{"formula": "Co1 Mo1 Ru3 Ti3", "sg": "P4mm", "xc": "MS-B86bl", "DOS near EF (about ±0.2 eV) [states/eV per atom]": 0.418, "spin polarization near the Fermi level [%]": 17.07, "maximum spin magnetic moment on a single atom [μB]": 1.655}
{"formula": "V2Ni2PtPd", "sg": "Pmm2", "case": "-1.5% biaxial strain in the (100) plane, other dimensions held", "xc": "r²SCAN+SOC", "DOS near EF (about ±0.2 eV) [states/eV per atom]": 0.783, "E_strain [meV per atom]": 10.29, "average in-plane stress (tensile positive) [GPa]": -8.903}
{"formula": "Al1 Pd2 Sr1(010)", "sg": "Pmmn", "case": "13.8-Å-thick slab", "xc": "DFT-PBEsol", "remark": "doubtful", "DOS near EF (about ±0.2 eV) [states/eV per atom]": 0.400}
{"formula": "C4 Ta3 Ti1", "sg": "R3̄m", "xc": "optPBE-vdW", "DOS near EF (about ±0.2 eV) [states/eV per atom]": 0.306}
{"formula": "CoNi2In3", "sg": "P-3m1", "xc": "DFT-HSE06", "DOS near EF (about ±0.2 eV) [states/eV per atom]": 0.233, "spin polarization near the Fermi level [%]": -9.62, "maximum spin magnetic moment on a single atom [μB]": 1.834}
{"formula": "Si6 V2 W1", "sg": "C222", "case": "uniaxial strain ∥ [001]: +1%", "xc": "DFT-HSE06", "DOS near EF (about ±0.2 eV) [states/eV per atom]": 0.270, "E_strain [meV per atom]": 1.949, "uniaxial stress (tension positive) [GPa]": 4.558}
{"formula": "PtTa2Te6", "sg": "C2/m", "case": "at 1 GPa", "xc": "HSE06+D3(BJ)", "DOS near EF (about ±0.2 eV) [states/eV per atom]": 0.300}
{"formula": "Sc1 Ta1 Y1", "sg": "I4mm", "xc": "MS-PBEl", "DOS near EF (about ±0.2 eV) [states/eV per atom]": 1.121, "average electron speed at the Fermi level [10⁵ m/s]": 2.747}
{"formula": "Ga3 In1 N3 Sb1", "sg": "Cm", "case": "constrained to the InAl₃N₃Sb lattice", "xc": "r²SCAN+D4+SOC", "DOS near EF (about ±0.2 eV) [states/eV per atom]": 0.346}
{"formula": "S1 Sb1 Sc2(112̄0)", "sg": "R3m", "case": "3.7-Å-thick slab", "xc": "DFT (LDA)", "DOS near EF (about ±0.2 eV) [states/eV per atom]": 0.678}
{"formula": "Al2 Co3 Ni1", "sg": "Cm", "xc": "DFT-PBEsol", "DOS near EF (about ±0.2 eV) [states/eV per atom]": 1.105, "spin polarization near the Fermi level [%]": -37.80, "maximum spin magnetic moment on a single atom [μB]": 1.035}
{"formula": "Zr2CAs", "sg": "R3m", "xc": "rVV10", "DOS near EF (about ±0.2 eV) [states/eV per atom]": 0.692, "average electron speed at the Fermi level [10⁵ m/s]": 3.365}
{"formula": "Al8 Co1", "sg": "I4/mmm", "xc": "HISS", "DOS near EF (about ±0.2 eV) [states/eV per atom]": 0.426}
{"formula": "Hf1 Nb2 Ta2", "sg": "C2/m", "case": "constrained to the TiTa₂Nb₂ lattice", "xc": "DFT (LDA)", "DOS near EF (about ±0.2 eV) [states/eV per atom]": 1.452}
{"formula": "Al1 Rh2 Ti1", "sg": "Fm3̄m", "xc": "GW (G₀W₀@PBEsol)", "DOS near EF (about ±0.2 eV) [states/eV per atom]": 0.779, "average electron speed at the Fermi level [10⁵ m/s]": 2.920}
{"formula": "Fe2Pt", "sg": "P-3m1", "case": "at 10 GPa", "xc": "DFT-r2SCAN", "DOS near EF (about ±0.2 eV) [states/eV per atom]": 0.965, "spin polarization near the Fermi level [%]": -71.68, "maximum spin magnetic moment on a single atom [μB]": 3.107}